Computed values

When orthorhombic Si6C3Sn2Ge (Fmm2, No. 42) is calculated with PET-MAD-S 1.6 (machine-learned potential), the cell volume (48 atoms) is 851.9 Å³ and the volume per atom is 17.75 Å³.

We ran SevenNet-l3i5 (machine-learned potential) on hexagonal scandium germanide (Sc2Ge) (P6_3/mmc, No. 194) and found that its cell volume (6 atoms) is 117.6 Å³.

We ran PET-OMAD-S (machine-learned potential) on orthorhombic ordered In0.5Ga0.5Se (I222, No. 23) and found that its cell volume (16 atoms) is 390.4 Å³.

We ran r2SCAN meta-GGA on orthorhombic intermetallic MgCuAl (Cmcm, No. 63) and found that its cell volume (Z = 8) is 372.7 Å³.

We ran rVV10 on monoclinic niobium tungsten sulfide (Nb3WS8) (C2/m, No. 12) and found that its cell volume (24 atoms) is 466.5 Å³.

We ran DFT (PBE) on rhombohedral lanthanum hafnium titanium oxide (La4HfTi3O14) (R-3m, No. 166) and found that its cell volume (hexagonal axes) is 884.2 Å³ and its number of formula units Z is 3.

We ran r2SCAN+D3(BJ) on triclinic C14H10P4 (P-1, No. 2) and found that its cell volume (Z = 1) is 330.7 Å³.

We ran PET-MAD-S 1.6 (machine-learned potential) on Ta2Nb2As3P (P1) and found that its cell volume is 136.5 Å³ and its number of formula units Z is 1.

We ran SevenNet-0 (machine-learned potential) on orthorhombic tungsten vanadium oxide (WVO4) (Pmn2_1, No. 31) (remark: doubtful: it relaxed to a cell whose proportions differ from the given one's by over 8%) and found that its cell volume is 139.1 Å³ and its number of atoms in the cell is 12.

When hexagonal close-packed Ru is calculated with OFR2, the cell volume is 26.78 Å³ and the number of atoms in the cell is 2.

When ZnTiTa (P4/nmm) is calculated with r2SCAN meta-GGA, the cell volume (6 atoms) is 98.85 Å³ and the volume per atom is 16.47 Å³.

When trigonal intermetallic Rb4BaSrAg2 (P3m1, No. 156) is calculated with r2SCAN+rVV10, the cell volume is 497.5 Å³ and the number of atoms in the cell is 8.